Simulation summary

Q: What does r2SCAN meta-GGA give for Sr2CrN3 [P-1]?
A: The nearest neighbours (Cr–N) is 1.70 Å and the nearest neighbours (Sr–N) is 2.63 Å.

Task: estimate the r2SCAN meta-GGA result for β-Zn₂BaAs₂.
Answer: nearest neighbours (Zn–As) 2.56 Å and nearest neighbours (Ba–As) 3.47 Å

Task: estimate the r2SCAN+U+rVV10 result for RbMgCrCl₆ (rubidium magnesium chromium chloride) [P312].
Answer: nearest neighbours (Cr–Cl) 2.36 Å, nearest neighbours (Mg–Cl) 2.49 Å and nearest neighbours (Rb–Cl) 3.23 Å

Task: estimate the r2SCAN meta-GGA result for NpNi4Au [F-43m].
Answer: nearest neighbours (Ni–Ni) 2.44 Å, nearest neighbours (Ni–Au) 2.87 Å and nearest neighbours (Np–Ni) 2.88 Å

Task: estimate the r2SCAN meta-GGA result for CsSr₂OsO₅ (cesium strontium osmium oxide) [Immm].
Answer: nearest neighbours (Os–O) 1.97 Å, nearest neighbours (Sr–O) 2.50 Å and nearest neighbours (Cs–O) 3.10 Å

Task: estimate the r2SCAN+U result for La₂ScVO₆ (lanthanum scandium vanadium oxide) [P2₁/c].
Answer: nearest neighbours (V–O) 2.00 Å, nearest neighbours (Sc–O) 2.08 Å and nearest neighbours (La–O) 2.38 Å

Task: estimate the r2SCAN meta-GGA result for Cu₃Ni₃Te₈ (copper nickel telluride) [R-3m].
Answer: nearest neighbours (Cu–Te) 2.53 Å and nearest neighbours (Ni–Te) 2.59 Å

Q: What does r2SCAN meta-GGA give for the Mg-Ir compound MgIr₇ [Fm-3m]?
A: The nearest neighbours (Ir–Ir) is 2.72 Å and the nearest neighbours (Mg–Ir) is 2.72 Å.

Task: estimate the r2SCAN meta-GGA result for Cr2Pt9In [P4/mmm].
Answer: nearest neighbours (Pt–Pt) 2.74 Å, nearest neighbours (Cr–Pt) 2.75 Å and nearest neighbours (Pt–In) 2.78 Å

Task: estimate the r2SCAN+rVV10 result for AgIn₃Se₅ (silver indium selenide) [P1].
Answer: nearest neighbours (In–Se) 2.56 Å and nearest neighbours (Ag–Se) 2.61 Å

Task: estimate the r2SCAN meta-GGA result for Al₂MoO₆ (aluminum molybdenum oxide) [P4₂/mnm].
Answer: nearest neighbours (Al–O) 1.87 Å and nearest neighbours (Mo–O) 1.90 Å

Q: What does r2SCAN meta-GGA give for ZrAsH [P-6m2]?
A: The nearest neighbours (Zr–H) is 2.10 Å and the nearest neighbours (Zr–As) is 2.78 Å.

Task: estimate the r2SCAN+rVV10 result for B8 magnesium telluride.
Answer: nearest neighbours (Mg–Te) 2.96 Å

Task: estimate the r2SCAN+rVV10 result for C₁₅H₆BrF₄N [P-1].
Answer: nearest neighbours (C–H) 1.08 Å, nearest neighbours (C–N) 1.16 Å, nearest neighbours (C–F) 1.33 Å, nearest neighbours (C–C) 1.35 Å and nearest neighbours (C–Br) 1.87 Å

Q: What does r2SCAN+rVV10 give for C₁₃H₁₄MnNO₃ [C2]?
A: The nearest neighbours (H–C) is 1.08 Å, the nearest neighbours (C–O) is 1.16 Å, the nearest neighbours (N–C) is 1.36 Å, the nearest neighbours (C–C) is 1.40 Å and the nearest neighbours (Mn–C) is 1.75 Å.

Q: What does r2SCAN meta-GGA give for Sc₅Pd₄Si₆ (scandium palladium silicide) [Immm]?
A: The nearest neighbours (Si–Si) is 2.34 Å, the nearest neighbours (Pd–Si) is 2.43 Å and the nearest neighbours (Sc–Si) is 2.71 Å.

Q: What does r2SCAN meta-GGA give for the Hf-Nb-Ga compound HfNb₂Ga₂ [P4/mbm]?
A: The nearest neighbours (Ga–Ga) is 2.48 Å, the nearest neighbours (Nb–Ga) is 2.66 Å and the nearest neighbours (Hf–Ga) is 2.79 Å.

Q: What does r2SCAN+rVV10 give for Au₂SnTe₂ (gold tin telluride) [R-3m]?
A: The nearest neighbours (Au–Te) is 2.72 Å and the nearest neighbours (Au–Sn) is 3.09 Å.

Q: What does r2SCAN meta-GGA give for the Y-Ni-Al compound Y₂Ni₃Al [P6₃/mmc]?
A: The nearest neighbours (Ni–Al) is 2.53 Å and the nearest neighbours (Y–Ni) is 2.92 Å.

Q: What does r2SCAN meta-GGA give for KNaMg2Si4O10F2 [C2/m]?
A: The nearest neighbours (Si–O) is 1.58 Å, the nearest neighbours (Mg–F) is 1.99 Å, the nearest neighbours (Na–F) is 2.22 Å and the nearest neighbours (K–O) is 3.06 Å.

Task: estimate the r2SCAN meta-GGA result for Ni₂Ba₂Sb₂N [C2/m].
Answer: nearest neighbours (Ni–N) 1.76 Å, nearest neighbours (Ni–Sb) 2.56 Å and nearest neighbours (Ba–N) 2.88 Å

Task: estimate the r2SCAN meta-GGA result for Zr4In3Al [P4/mmm].
Answer: nearest neighbours (Zr–Al) 2.97 Å, nearest neighbours (In–In) 3.11 Å and nearest neighbours (Zr–Zr) 3.11 Å

Task: estimate the r2SCAN meta-GGA result for Ti4InC2Te [P-6m2].
Answer: nearest neighbours (Ti–C) 2.15 Å, nearest neighbours (Ti–Te) 2.80 Å and nearest neighbours (Ti–In) 3.04 Å

Q: What does r2SCAN meta-GGA give for the Ba-Al compound Ba₃Al₁₁ [Immm]?
A: The nearest neighbours (Al–Al) is 2.71 Å and the nearest neighbours (Ba–Al) is 3.37 Å.